Computed values

When MgSnS2 (P4mm) is calculated with DFT (LDA), the cell volume is 91.10 Å³ and the number of formula units Z is 1.